Simulation summary

r2SCAN predicts that NdO6RuSr2 in Pc, No. 7 has an E_f of -2.62 eV/atom.
r2SCAN+U+rVV10 gives Br4CoTl in P-1, No. 2 an E_f of -0.55 eV/atom.
r2SCAN+D3(BJ) gives Cd3MgSe2Te2 in P3m1, No. 156 (remark: doubtful: it includes the strain energy of another functional's geometry) an E_f of -0.73 eV/atom.
PBEsol gives AlAu2Ca in R-3m, No. 166 an E_f of -0.63 eV/atom.
r2SCAN+rVV10 gives Ba2Se2Te in I4/mmm, No. 139 an E_f of -1.89 eV/atom.
OFR2 gives Ge2SiSn3 in P3m1, No. 156 (remark: doubtful: it includes the strain energy of another functional's geometry) an E_f of 0.07 eV/atom.
r2SCAN+U gives AgMn(PO4)2 in P-1 an E_f of -1.86 eV/atom.
PBEsol gives Au6CrPd2 in C2/m, No. 12 an E_f of -0.04 eV/atom.
PBE+D3 gives Heusler AlNi2Ta an E_f of -0.48 eV/atom.
r2SCAN gives O32VZr15 in P1, No. 1 an E_f of -3.65 eV/atom.
r2SCAN predicts that InRu2Ta in Fm-3m, No. 225 has an E_f of -0.43 eV/atom.
LDA predicts that CuGa3Mg3Pt2 in P-62m, No. 189 (remark: doubtful: it includes the strain energy of another functional's geometry) has an E_f of -0.53 eV/atom.
r2SCAN+U predicts that BaCaO9P2V in P2_1/c, No. 14 has an E_f of -2.99 eV/atom.
r2SCAN predicts that Co5Li2O10 in C2/m, No. 12 has an E_f of -1.40 eV/atom.
r2SCAN+rVV10 predicts that Ga2O7Si2 in P2_1/c, No. 14 has an E_f of -2.60 eV/atom.
r2SCAN predicts that Fe5MoPt6 in Immm, No. 71 has an E_f of -0.31 eV/atom.
r2SCAN predicts that MgPdTb in P-62m, No. 189 has an E_f of -0.70 eV/atom.
r2SCAN gives Mg6In5Sn in Cmmm an E_f of -0.13 eV/atom.
r2SCAN gives AlMn5 in Cmmm, No. 65 (ISPIN = 1) an E_f of 0.33 eV/atom.
PBEsol predicts that Cr6InP in Pm-3, No. 200 has an E_f of 0.00 eV/atom.
r2SCAN gives NiRh4W3 in I4/mmm, No. 139 an E_f of -0.15 eV/atom.
BEEF-vdW predicts that Cd3Zn4Te7 in Cm (remark: doubtful: it includes the strain energy of another functional's geometry) has an E_f of -0.45 eV/atom.
r2SCAN+rVV10 predicts that F2Ru3Se5 in P2_1, No. 4 has an E_f of -0.85 eV/atom.
r2SCAN predicts that As2BaMg2O8 in R-3, No. 148 has an E_f of -2.35 eV/atom.
optB88-vdW predicts that B20 FeSi has an E_f of -0.40 eV/atom. Measurements on it find a formation enthalpy of -19.2 kcal/mol, or -0.416 eV/atom (FeSi type).
r2SCAN gives Pd3Se8Ta2 in Pbam, No. 55 an E_f of -0.71 eV/atom.
SevenNet-l3i5 (machine-learned potential) predicts that Ir3Rh5 in P4/mmm has an E_f of -0.01 eV/atom.
optB86b-vdW predicts that fluorite-type SrCl2 in Fm-3m has an E_f of -2.75 eV/atom. Measurements on SrCl2 (Fm-3m) find a formation enthalpy of -828.4 kJ/mol (298 K).
HSE06 predicts that Na23AuSi12O36 in P1 has an E_f of -2.37 eV/atom.
r2SCAN+D4 predicts that Heusler AlHfPd2 has an E_f of -0.83 eV/atom.
r2SCAN predicts that AsHfTi in Pnma, No. 62 has an E_f of -1.00 eV/atom.
vdW-DF2 predicts that In4AlAsSb4 in Imm2 (remark: doubtful: it includes the strain energy of another functional's geometry) has an E_f of -0.11 eV/atom.